Simulation summary

r2SCAN run on titanium vanadium telluride (Ti₂VTe₄) (Cm, no. 8) finished: mean Bader basin volume (Ti) = 11.9 Å³, mean Bader basin volume (V) = 12.7 Å³, mean Bader basin volume (Te) = 35.0 Å³
phonons alone in r2SCAN, at 300 K run on SrPd₄Ga₆ intermetallic (P6̄m2, no. 187) finished: mean free path of electrons at 300 K in r2SCAN, with any correction for spin-orbit coupling = 7.4 nm, phonon-limited resistivity at 300 K = 21.17 μΩ cm